Ca8Ag2Sn [C2/m]
functional: r2SCAN
remark: elastically unstable
elastic constant (C11): 51.1 GPa
elastic constant (C12): 19.4 GPa
elastic constant (C13): 14.6 GPa
elastic constant (C22): 51.6 GPa
elastic constant (C23): 16.0 GPa
elastic constant (C33): 40.0 GPa

HfZrZn3 [Cmcm]
functional: r2SCAN
elastic constant (C11): 169 GPa
elastic constant (C12): 82.1 GPa
elastic constant (C13): 88.9 GPa
elastic constant (C22): 215 GPa
elastic constant (C23): 60.8 GPa
elastic constant (C33): 217 GPa

In5S5Cl [P21/m]
functional: r2SCAN
elastic constant (C44): 26.5 GPa
elastic constant (C55): 15.8 GPa
elastic constant (C66): 18.4 GPa
elastic constant (C15): -2.1 GPa
elastic constant (C25): 0.2 GPa
elastic constant (C35): 6.8 GPa

Sc6CoRu5 [Immm]
functional: r2SCAN
elastic constant (C44): 44.4 GPa
elastic constant (C55): 80.6 GPa
elastic constant (C66): 45.0 GPa

Sr5Ta4O15 [P-3c1]
functional: r2SCAN
elastic constant (C11): 270 GPa
elastic constant (C12): 108 GPa
elastic constant (C13): 80.4 GPa
elastic constant (C33): 190 GPa
elastic constant (C44): 68.8 GPa
elastic constant (C14): 15.1 GPa

Mo2TeSe3 [P-6m2]
functional: r2SCAN+rVV10 and r2SCAN
elastic constant (C11): 171 GPa
elastic constant (C12): 41.8 GPa
elastic constant (C13): 11.4 GPa
elastic constant (C33): 47.1 GPa
elastic constant (C44): 16.1 GPa

Ti4ZnGa3 [Fmmm]
functional: r2SCAN
elastic constant (C44): 116 GPa
elastic constant (C55): 57.8 GPa
elastic constant (C66): 116 GPa

YNi4Ge [Cmmm]
functional: r2SCAN
elastic constant (C11): 242 GPa
elastic constant (C12): 105 GPa
elastic constant (C13): 107 GPa
elastic constant (C22): 271 GPa
elastic constant (C23): 111 GPa
elastic constant (C33): 302 GPa

La4Cu3Ag [Pmm2]
functional: r2SCAN
elastic constant (C44): 14.1 GPa
elastic constant (C55): 5.6 GPa
elastic constant (C66): 15.1 GPa

monoclinic ZnWO4
functional: r2SCAN
elastic constant (C11): 243 GPa
elastic constant (C12): 111 GPa
elastic constant (C13): 125 GPa
elastic constant (C22): 215 GPa
elastic constant (C23): 120 GPa
elastic constant (C33): 301 GPa

C11H10Cu2I2N2S [P-1]
functional: r2SCAN+rVV10
elastic constant (C45): 1.1 GPa
elastic constant (C46): -1.2 GPa
elastic constant (C56): 1.6 GPa

La2RhPtGe4 [Amm2]
functional: r2SCAN
elastic constant (C11): 165 GPa
elastic constant (C12): 68.8 GPa
elastic constant (C13): 97.2 GPa
elastic constant (C22): 155 GPa
elastic constant (C23): 70.8 GPa
elastic constant (C33): 175 GPa